Computed values

- non-crystalline Sn-Zn-Ga-O (cation ratio Sn:Zn:Ga = 38:34:28): r²SCAN+rVV10 (remark: a learned potential made the glass) vibrational entropy at 300 K 2.48 k_B per atom, zero-point energy (ZPE) 66.2 meV/atom
- Ba<sub>7</sub>Nb(BO<sub>3</sub>)<sub>6</sub> (R-3): r2SCAN constant-volume heat capacity at 50 K 147 J/(mol K), constant-volume heat capacity at 100 K 307 J/(mol K), constant-volume heat capacity at 200 K 467 J/(mol K), constant-volume heat capacity at 298 K 560 J/(mol K), constant-volume heat capacity at 600 K 698 J/(mol K), constant-volume heat capacity at 1000 K 755 J/(mol K)
- ZrNbW<sub>4</sub> (F-43m): PBEsol+DMFT γ<sub>el</sub> 6.894 mJ/(mol K²)
- MgZr<sub>3</sub>C<sub>2</sub> (P6<sub>3</sub>/mmc), element: Zr: r²SCAN, harmonic, at constant volume isochoric heat capacity at 298 K from r2SCAN harmonic lattice dynamics 121.8 J/(mol K)
- 4H-tin(IV) sulfide (SnS2) (P6<sub>3</sub>mc), element: Sn: r²SCAN+rVV10, harmonic upper edge divided by lower edge of the lowest-frequency gap in the r2SCAN phonon spectrum (set to 1 without a gap) 1.06, zero-point energy (r2SCAN) 39.5 meV/atom, harmonic vibrational entropy at 298 K from r2SCAN 87.0 J/(mol K), tin phonon band centre ω<sub>av</sub> (r2SCAN) 138 cm^-1, r²SCAN average force constant of tin 181 N/m, 1D u<sub>rms</sub>(Sn) at 0 K (r2SCAN) 0.0386 Å; vs experiment: SnS2 (P-3m1): standard entropy 87 J/(mol K) (298 K)
- Co<sub>6</sub>CuAg (Pmm2): PBEsol+DMFT γ<sub>el</sub> 289.60 mJ/(mol K²)
- Nb<sub>5</sub>RuIr<sub>4</sub> (P4/mmm): r2SCAN energy above the convex hull 59 meV/atom, crystal binding energy relative to isolated atoms 7.19 eV/atom, N(E<sub>F</sub>) 0.84 per eV per atom, unenhanced Sommerfeld coefficient γ 19.9 mJ/(mol K²), crystallographic density D<sub>x</sub> 14.01 g/cm^3, formation enthalpy with spin-orbit coupling -0.490 eV/atom
- InSbS<sub>3</sub> (P2<sub>1</sub>/m): a learned potential, harmonic, on a structure that the potential relaxed and DFT didn't upper edge divided by lower edge of the lowest-frequency gap in the phonon spectrum computed with a machine-learning force field (1 without a gap) 1, E<sub>ZP</sub> (ML potential) 31.9 meV/atom, vibrational entropy at 298 K by a learned potential 176.0 J/(mol K)
- Nb<sub>4</sub>Ni<sub>2</sub>N (Fd-3m): r2SCAN energy above the convex hull 0.0 meV/atom, crystal binding energy relative to isolated atoms 6.33 eV/atom, N(E<sub>F</sub>) 0.58 per eV per atom, unenhanced Sommerfeld coefficient γ 9.52 mJ/(mol K²), crystallographic density D<sub>x</sub> 8.59 g/cm^3
- Y<sub>6</sub>PdBr<sub>10</sub> (P-1): r²SCAN+rVV10 constant-volume heat capacity at 50 K 197 J/(mol K), constant-volume heat capacity at 100 K 328 J/(mol K), constant-volume heat capacity at 200 K 396 J/(mol K), constant-volume heat capacity at 298 K 411 J/(mol K), constant-volume heat capacity at 600 K 420 J/(mol K), constant-volume heat capacity at 1000 K 423 J/(mol K)
- TiRhSi (Pnma): PBEsol lowest optical phonon frequency at Γ (imaginary shown as negative) 114.8 cm^-1, mean linear thermal expansivity at 300 K 7.400 ppm/°C, Grüneisen constant γ at 300 K 1.699, C<sub>p</sub> at 300 K 68.40 J/(mol K), entropy at 298.15 K 76.92 J/(mol K)
- Nb<sub>3</sub>Rh<sub>2</sub>In<sub>3</sub> (P-62m): r2SCAN energy above the convex hull 76 meV/atom, crystal binding energy relative to isolated atoms 4.95 eV/atom, N(E<sub>F</sub>) 0.42 per eV per atom, unenhanced Sommerfeld coefficient γ 8.00 mJ/(mol K²), crystallographic density D<sub>x</sub> 9.45 g/cm^3
- amorphous Sn76Si24 oxide: r²SCAN+rVV10 (remark: a learned potential made the glass) vibrational entropy at 300 K 2.21 k_B per atom, zero-point energy (ZPE) 77.1 meV/atom
- YbPdIn<sub>2</sub> (Cmcm): r2SCAN energy above the convex hull 0.0 meV/atom, crystal binding energy relative to isolated atoms 3.46 eV/atom, N(E<sub>F</sub>) 0.73 per eV per atom, unenhanced Sommerfeld coefficient γ 6.88 mJ/(mol K²), crystallographic density D<sub>x</sub> 9.48 g/cm^3, formation enthalpy with spin-orbit coupling -0.731 eV/atom
- Zr2CrWTa4C8 (P-1), -3% biaxial strain in the (001) plane: PBEsol+DMFT γ<sub>el</sub> 28.62 mJ/(mol K²)
- Hf<sub>2</sub>Ti<sub>3</sub>NbN<sub>6</sub> (P-3m1): PBEsol+DMFT γ<sub>el</sub> 13.73 mJ/(mol K²)